First-principles data

r²SCAN+rVV10 predicts that C₁₇H₂₃Cl₂N₃O₂Zn (P1, #1) has a nearest neighbours (H–C) of 1.08 Å, a nearest neighbours (N–C) of 1.28 Å, a nearest neighbours (C–O) of 1.33 Å, a nearest neighbours (N–Zn) of 2.09 Å and a nearest neighbours (Zn–Cl) of 2.23 Å.

r²SCAN+U gives V₃O₂F₅ (Immm, #71) a nearest neighbours (V–O) of 1.90 Å and a nearest neighbours (V–F) of 1.95 Å.

r²SCAN predicts that Y₃Pd₂Ga₄ (C2/m, #12) has a nearest neighbours (Pd–Ga) of 2.57 Å, a nearest neighbours (Y–Ga) of 2.96 Å and a nearest neighbours (Y–Pd) of 2.97 Å.

r²SCAN gives TmNiGa (Pnma, #62) a nearest neighbours (Ni–Ga) of 2.46 Å and a nearest neighbours (Tm–Ni) of 2.78 Å.